DFT results

[PBEsol] CrTi15N16 (Im-3m): net moment per formula unit = 0.00 μB